Computed values

Crystal	Symmetry	System	Method	Remark	Result
CaF2	Fm-3m	at 600 K	DFT (r2SCAN)	-	lattice heat conductivity 5.1 W/(m·K); monoisotopic lattice thermal conductivity 5.2 W/(m·K); κph with boundary scattering for 100 nm grains 4.5 W/(m·K); thermal diffusivity α (lattice only) 1.7 mm²/s; CV 2.98 MJ/(m³ K); heat-capacity-weighted anharmonic phonon linewidth as a percentage of frequency 6.2
HfNbZn	No. 38	-	DFT (r2SCAN)	-	computed Eg (with SOC) 0.00 eV
La8CuSi2	No. 12	-	DFT (r2SCAN)	-	real permittivity ε′ at 633 nm -6.2; ε″(633 nm) 21
LuPtIn	No. 189	-	DFT (r2SCAN)	-	mean Bader effective charge QB of Lu 1.70 e; mean Bader effective charge QB of Pt -1.83 e; mean Bader effective charge QB of In 0.13 e
KTlNbCl6	P-31c	-	r2SCAN+rVV10	-	Cl 3p orbital occupancy per atom 5.4; centre of gravity of the occupied Cl 3p states with respect to the top of the valence band -3.90 eV
Sr2TaMoO6	I4/m	-	r2SCAN+U	-	Ta 5d orbital occupancy per atom 2.4; centre of gravity of the occupied Ta 5d states with respect to the top of the valence band -5.41 eV; Mo 4d orbital occupancy per atom 4.1; centre of gravity of the occupied Mo 4d states with respect to the top of the valence band -3.18 eV; O 2p orbital occupancy per atom 5.1; centre of gravity of the occupied O 2p states with respect to the top of the valence band -4.00 eV
LuTiSbO6	P312	-	DFT-PBEsol	-	static relative permittivity 22.3
V9S8	No. 1	-	r2SCAN+U and HSE06	signs depend on the cell's orientation	e31 -0.80 C m⁻²; e32 -0.38 C m⁻²; e33 -0.27 C m⁻²; e34 -0.53 C m⁻²; e35 0.95 C m⁻²; e36 0.20 C m⁻²
PtSe2/WS2 heterobilayer	-	-	r2SCAN+rVV10	-	interfacial binding energy (Eb) 15.96 meV/Å^2; interface spacing 3.459 Å; interface dipole potential step 0.011 eV
tetragonal SnP	-	-	DFT-PBEsol	-	net magnetic moment μ 0.00 Bohr magnetons per atom
Ca3TeO6	No. 148	-	DFT (r2SCAN)	without LO-TO splitting	ω_max(Γ) 716 cm⁻¹
Cs2B12H12	No. 202	p-type conduction	r2SCAN with spin–orbit coupling	The holes are so heavy that they may hop rather than move in bands, which the calculation assumes	S at carrier concentration 1e+18 cm⁻³ and T = 600 K 992 uV/K; S at carrier concentration 1e+19 cm⁻³ and T = 600 K 794 uV/K; S at carrier concentration 1e+20 cm⁻³ and T = 600 K 595 uV/K; S at carrier concentration 1e+21 cm⁻³ and T = 600 K 397 uV/K
Y2Pd2Si	C2/c	-	DFT (r2SCAN)	-	average volume of yttrium atoms by Bader partitioning 15.6 Å3; average volume of palladium atoms by Bader partitioning 22.9 Å3; average volume of silicon atoms by Bader partitioning 22.5 Å3
Na2AuSb	Cmcm	-	derived from AMSET without the carriers' screening of phonons (r2SCAN's bands fitted to HSE06's, with spin-orbit coupling), and from the phonons' Boltzmann equation (r2SCAN)	-	figure of merit zT at 600 K and optimal electron doping, with κl scaled from its 300 K value 1.20
FeSn2	No. 140	-	DFT-PBEsol	-	heat of formation -0.04 eV atom⁻¹
Ti8N5	P-4m2	-	DFT (r2SCAN)	-	computed bandgap energy 0.00 eV
B2S3	No. 167	-	r2SCAN+rVV10	-	average volume of boron atoms by Bader partitioning 4.5 Å3; average volume of sulfur atoms by Bader partitioning 26.8 Å3
FeSc2VO6	No. 1	-	r2SCAN+U	-	energy separation to the next valence band of the same spin 0.32 eV
LiTlTcF6	No. 163	-	DFT (r2SCAN)	-	F 2p orbital occupancy per atom 5.6; centre of gravity of the occupied F 2p states with respect to the top of the valence band -4.14 eV
Cs2Na2IrO4	No. 12	-	DFT (r2SCAN)	-	average volume of cesium atoms by Bader partitioning 32.2 Å3; average volume of sodium atoms by Bader partitioning 8.3 Å3; average volume of iridium atoms by Bader partitioning 20.2 Å3; average volume of oxygen atoms by Bader partitioning 15.9 Å3
MoO3	Pna21	at 600 K	DFT (r2SCAN)	-	frequency below which phonons contribute 50% of κL 118 cm⁻¹; frequency below which phonons contribute 90% of κL 704 cm⁻¹
Na2Zn(OH)4	No. 14	-	DFT (r2SCAN)	-	valence-band hole effective mass at an angle of 19° to a 6.4 mₑ; hole eff. mass (b direction) 17 mₑ; valence-band hole effective mass at an angle of 19° to the reciprocal axis c* 19 mₑ
Dy3Au3Sb4	No. 220	temperature: 300 K	DFT (r2SCAN)	-	frequency below which phonons contribute 50% of κL 25 cm⁻¹; frequency below which phonons contribute 90% of κL 69 cm⁻¹
KTlSiS3	C2/m	-	r2SCAN+rVV10	-	conduction-band effective mass 1.10 mₑ
amorphous La2Hf2O7	-	Si on Hf's site	hybrid DFT (HSE06)	this method failed its lab check; a learned potential made the glass; the carrier often lies away from the defect	standard deviation of the (+1/0) charge transition level above the VBM across sites 0.10 eV; standard deviation of the (0/-1) charge transition level above the VBM across sites 0.32 eV; standard deviation of the (-1/-2) charge transition level above the VBM across sites 0.30 eV
La3Au4Al7	No. 12	-	DFT (r2SCAN)	-	shear modulus μ 50.8 GPa; Young's modulus E 129 GPa; Poisson's ratio ν 0.27; ρ 7.98 g/cc; bulk modulus 92.2 GPa; Ranganathan–Ostoja-Starzewski anisotropy index 0.21
AgAu2Zn5	No. 139	-	DFT (r2SCAN)	-	color coordinate L* 87; colour parameter a* 2; b* 1; CIE 1976 a,b chroma 2
C13H13ClN4O	P-1	-	r2SCAN+rVV10	-	conduction-band effective mass 6.10 mₑ
OsGe2	No. 12	-	r2SCAN+rVV10	-	heat of formation -0.07 eV atom⁻¹
Ni7(TeO3)6Cl2	No. 148	-	hybrid DFT (HSE06)	-	high-frequency relative permittivity 3.85; real part of the refractive index 1.96; optical birefringence 0.052; sub-gap reflectivity R 0.106; electronic polarizability 56.8 Å³ per formula unit
Ba2Pt3CuZn4	P-4m2	-	DFT (r2SCAN)	-	abs. cross section per particle volume (small sphere in water, 400–700 nm) 22 μm²/μm³; abs. cross section per particle volume (small sphere in water, 700–1350 nm) 5.3 μm²/μm³
Tl2CeMgSe4	No. 10	-	r2SCAN+rVV10	-	heat of formation -1.23 eV atom⁻¹